Q: What does DFT (PBEsol) give for Ta3Mo2 (I4/mmm)?
A: The unit-cell volume is 165.6 Å³, the number of formula units Z is 2 and the volume per atom is 16.56 Å³.

Task: estimate the PET-OMat-S (machine-learned potential) result for Ga$_{2}$Ni$_{4}$ErLa (#187).
Answer: cell volume (Z = 1) 137.6 Å³

Q: What does DFT (r2SCAN) give for Ga$_{2}$InCa$_{2}$GeSi$_{2}$O$_{12}$F (#11)?
A: The conventional cell volume (Z = 2) is 497.7 Å³.

Q: What does r2SCAN+rVV10 give for InAl2BiSb2 (P3m1)?
A: The volume of the unit cell is 190.9 Å³, the number of formula units Z is 1 and the volume per atom is 31.82 Å³.

Task: estimate the PET-MAD-S 1.6 (machine-learned potential) result for Cu$_{6}$Mg$_{2}$C (#225).
Answer: unit cell volume (Z = 4) 440.8 Å³

Q: What does rVV10 give for C$_{14}$H$_{24}$Ge$_{2}$ (#12)?
A: The cell volume V is 783.9 Å³ and the number of atoms in the cell is 80.

Q: What does r2SCAN+rVV10 give for CdSiAs$_{2}$ (#115)?
A: The unit cell volume is 94.96 Å³ and the number of formula units Z is 1.

Q: What does PET-MAD-S 1.6 (machine-learned potential) give for In$_{2}$Ag$_{3}$Au$_{3}$ (#25)?
A: The unit cell volume (8 atoms) is 151.4 Å³.

Task: estimate the DFT (r2SCAN) result for Co$_{15}$Ge$_{2}$Si$_{3}$ (#123).
Answer: conventional cell volume 222.6 Å³, number of formula units Z 1 and volume per atom 11.13 Å³

Task: estimate the rev-vdW-DF2 result for EuLi$_{2}$GeS$_{4}$ (#121).
Answer: unit-cell volume (16 atoms) 323.0 Å³

Q: What does Stillinger-Weber (force field) give for ZnHg$_{2}$S$_{3}$ (#36)?
A: The unit cell volume (Z = 4) is 557.1 Å³ and the volume per atom is 23.21 Å³.

Q: What does PET-OMAD-S (machine-learned potential) give for Ga$_{3}$V$_{2}$Ti (#65)?
A: The cell volume V is 168.4 Å³, the number of atoms in the cell is 12 and the volume per atom is 14.04 Å³.

Q: What does DFT (r2SCAN) give for V$_{3}$Ta$_{2}$HfN$_{6}$ (#187)?
A: The unit cell volume is 117.1 Å³, the number of atoms in the cell is 12 and the volume per atom is 9.758 Å³.

Q: What does DFT (r2SCAN) give for AlMgKF$_{6}$ (#216)?
A: The volume of the unit cell (Z = 4) is 445.3 Å³.

Q: What does PBE+SOC give for rocksalt NaF?
A: The cell volume is 104.8 Å³, the number of atoms in the cell is 8 and the volume per atom is 13.10 Å³.

Q: What does r2SCAN+U give for LiNiAmF6 (P-31c)?
A: The unit cell volume (Z = 2) is 231.5 Å³.

Q: What does DFT-LDA give for rock-salt GeS (Fm-3m)?
A: The unit cell volume (8 atoms) is 148.0 Å³ and the volume per atom is 18.50 Å³.

Task: estimate the DFT (PBE) result for MoPt2-type Pt$_{2}$V (#71).
Answer: volume of the unit cell 88.15 Å³ and number of atoms in the cell 6

Q: What does PET-OMAD-S (machine-learned potential) give for GaAl$_{3}$Ta$_{4}$Zr$_{4}$ (#38)?
A: The unit-cell volume is 455.4 Å³ and the number of formula units Z is 2.

Q: What does DFT-LDA give for Ga3AlP4 (P-43m)?
A: The cell volume V (8 atoms) is 160.6 Å³.

Q: What does DFT (r2SCAN) give for Li$_{4}$O$_{4}$C (#8)?
A: The unit cell volume is 177.5 Å³ and the number of atoms in the cell is 18.

Task: estimate the rSCAN result for In (#229).
Answer: unit-cell volume (2 atoms) 52.79 Å³ and volume per atom 26.39 Å³

Task: estimate the r2SCAN+D4 result for alpha-P$_{4}$S$_{4}$.
Answer: cell volume V 749.1 Å³ and number of atoms in the cell 32

Q: What does r2SCAN+rVV10 give for Be$_{4}$ZnTe$_{5}$ (#131)?
A: The unit cell volume is 472.4 Å³, the number of atoms in the cell is 20 and the volume per atom is 23.62 Å³.